According to r2SCAN+D3(BJ), C$_{6}$N$_{6}$O$_{3}$ [P2$_{1}$] (+2.25% biaxial strain in (001), no Poisson relaxation) has an average nearest-neighbour interatomic distance of 1.257 angstrom, a minimum first-shell distance around O of 1.191 angstrom and a maximum first-shell bond length around oxygen of 1.384 angstrom.
According to r²SCAN, AuCu$_{2}$Sc [I4/mmm] has an EFG tensor eigenvalue V$_{zz}$ for Sc of 3.05 ×10²¹ V/m², an asymmetry parameter η of the Sc EFG tensor of 0.00, a magnitude of the Sc quadrupole coupling constant of 16.2 MHz, a position of the highest-frequency peak in the scandium NQR spectrum of 3.48 MHz, an EFG tensor eigenvalue V$_{zz}$ for Cu of -1.99 ×10²¹ V/m² and an asymmetry parameter η of the Cu EFG tensor of 0.00.
At the r²SCAN level, ScY$_{3}$Zn$_{8}$ [R3m] shows a colour parameter L* of 81, a redness (a*) of -2, a CIELAB yellow-blue coordinate b* of 19 and a C* of 20.
According to r2SCAN+SOC, mobile holes (h⁺) in Cd$_{2}$HgSe$_{3}$ [Cc] (remark: The undoped crystal's own electrons and holes change the coefficient by 10 μV/K or more up to 10¹⁸ per cm³ at 600 K and up to 10¹⁹ at 900 K, and the second set's often at heavier doping and lower temperature too. Those values, of which some even have their sign reversed, hang on the gap, and on giving electrons and holes the same relaxation time. r2SCAN usually makes a gap too narrow. HSE06 gives these bands a gap of 0.81 eV) has a maximum S²σ/τ at room temperature of 7.7 ×10¹⁰ W/(m K² s), a maximum S²σ/τ at 600 K of 26 ×10¹⁰ W/(m K² s) and a maximum S²σ/τ at 900 K of 46 ×10¹⁰ W/(m K² s).